{"compound": "ScFeRbF₆", "space_group": "I-4m2", "method": "DFT (r2SCAN)", "volume of the conventional unit cell (18 atoms) [Å³]": 277.0, "volume per atom [Å³]": 15.39}
{"compound": "Pd₂MnF₆", "space_group": "P2", "method": "r2SCAN+U", "unit cell volume (18 atoms) [Å³]": 241.9}